Calculated properties

wurtzite GaAs, As_Ga defect by r2SCAN with HSE06 band edges (remark: further charges may be stable) → zero phonon line (electron capture at charge +1) 0.75 eV, relaxation energy (electron capture at charge +1) 0.14 eV, mean phonon energy (electron capture at charge +1) 25 meV, lower bound on the Huang Rhys factor (electron capture at charge +1) 5.8, classical barrier to nonradiative capture (electron capture at charge +1) 0.63 eV, emission peak if radiative (electron capture at charge +1) 0.60 eV
Ga2 S2 Te1 (Cc), Co_Ga defect, 4a position with (x, y, z) = (0, 0.07, 0) by r2SCAN+rVV10 with HSE06 band edges → zero phonon line (electron capture at charge 0) 1.78 eV, relaxation energy (electron capture at charge 0) 0.22 eV, mean phonon energy (electron capture at charge 0) 30 meV, lower bound on the Huang Rhys factor (electron capture at charge 0) 7.3, classical barrier to nonradiative capture (electron capture at charge 0) 2.78 eV, emission peak if radiative (electron capture at charge 0) 1.56 eV
Ag1 O4 P1 Zn1 (P2_1/c), N_O defect, 4e (0.48, 0.54, 0.72) by r2SCAN with HSE06 band edges → zero phonon line (hole capture at charge -1) 2.03 eV
CaHfS3 (Pnma), Nb on Hf's site by r2SCAN with HSE06 band edges (remark: further charges may be stable) → zero phonon line (hole capture at charge 0) 1.41 eV, relaxation energy (hole capture at charge 0) 0.34 eV, mean phonon energy (hole capture at charge 0) 41 meV, lower bound on the Huang Rhys factor (hole capture at charge 0) 8.3, classical barrier to nonradiative capture (hole capture at charge 0) 0.84 eV, emission peak if radiative (hole capture at charge 0) 1.07 eV
Ba2 N8 Si5 (Pmn2_1), v_N defect, 2a position with (x, y, z) = (0, 0.8, 0.84) by r2SCAN with HSE06 band edges → zero phonon line (hole capture at charge 0) 3.09 eV, relaxation energy (hole capture at charge 0) 0.85 eV, mean phonon energy (hole capture at charge 0) 70 meV, lower bound on the Huang Rhys factor (hole capture at charge 0) 12.1, classical barrier to nonradiative capture (hole capture at charge 0) 1.48 eV, emission peak if radiative (hole capture at charge 0) 2.24 eV
cuspidine (Ca4Si2O7F2), Cl_O defect, 4e (0.3, 0.54, 0.84) by r2SCAN with HSE06 band edges → zero phonon line (hole capture at charge -1) 4.87 eV, relaxation energy (hole capture at charge -1) 1.64 eV, mean phonon energy (hole capture at charge -1) 62 meV, lower bound on the Huang Rhys factor (hole capture at charge -1) 26.3, classical barrier to nonradiative capture (hole capture at charge -1) 1.58 eV, emission peak if radiative (hole capture at charge -1) 3.22 eV
Al2 As4 Ca3 (C2/c), As_i defect by r2SCAN with HSE06 band edges → zero phonon line (electron capture at charge 0) 1.30 eV, relaxation energy (electron capture at charge 0) 0.36 eV, mean phonon energy (electron capture at charge 0) 27 meV, lower bound on the Huang Rhys factor (electron capture at charge 0) 13.3, classical barrier to nonradiative capture (electron capture at charge 0) 0.62 eV, emission peak if radiative (electron capture at charge 0) 0.94 eV
PbTi3O7 (P21/m), Tl on Pb's site by r2SCAN with HSE06 band edges → zero phonon line (electron capture at charge 0) 2.15 eV, relaxation energy (electron capture at charge 0) 0.99 eV, mean phonon energy (electron capture at charge 0) 52 meV, lower bound on the Huang Rhys factor (electron capture at charge 0) 18.9, classical barrier to nonradiative capture (electron capture at charge 0) 0.34 eV, emission peak if radiative (electron capture at charge 0) 1.16 eV
Ba4 Nb2 O12 Te1 (R3m), Te_i defect by r2SCAN with HSE06 band edges (remark: further charges may be stable) → zero phonon line (hole capture at charge +5) 2.50 eV, relaxation energy (hole capture at charge +5) 1.51 eV, mean phonon energy (hole capture at charge +5) 73 meV, lower bound on the Huang Rhys factor (hole capture at charge +5) 20.7, classical barrier to nonradiative capture (hole capture at charge +5) 0.16 eV, emission peak if radiative (hole capture at charge +5) 0.99 eV
O3 Sn1 Sr1 (Cmcm), O_i defect by r2SCAN with HSE06 band edges (remark: further charges may be stable) → zero phonon line (electron capture at charge +1) 2.86 eV, relaxation energy (electron capture at charge +1) 0.85 eV, mean phonon energy (electron capture at charge +1) 62 meV, lower bound on the Huang Rhys factor (electron capture at charge +1) 13.8, classical barrier to nonradiative capture (electron capture at charge +1) 1.19 eV, emission peak if radiative (electron capture at charge +1) 2.01 eV
β-V2O5, S_O defect, 2e (0.68, 0.25, 0.0) by r2SCAN+rVV10 with HSE06 band edges (remark: further charges may be stable) → zero phonon line (hole capture at charge +1) 2.19 eV, relaxation energy (hole capture at charge +1) 0.65 eV, mean phonon energy (hole capture at charge +1) 68 meV, classical barrier to nonradiative capture (hole capture at charge +1) 0.91 eV, emission peak if radiative (hole capture at charge +1) 1.54 eV, emission width at 300 K (hole capture at charge +1) 0.53 eV
Ba2 Nd1 O6 Sb1 (R-3), v_Sb defect by r2SCAN with HSE06 band edges (remark: further charges may be stable) → zero phonon line (electron capture at charge -1) 3.07 eV, relaxation energy (electron capture at charge -1) 2.97 eV